formula  space group  method  T_c (anisotropic Eliashberg, r2SCAN) [K]  experiment
rock-salt hafnium mononitride  #225  anisotropic Eliashberg theory in r2SCAN  13.8  superconducting temperature = 8.8 K (B1 (NaCl))
Pr3Pt4  R-3  anisotropic Eliashberg theory in r2SCAN  0.1  -
tetragonal lanthanum copper germanide LaCuGe3  #107  anisotropic Eliashberg theory in r2SCAN  1.9  -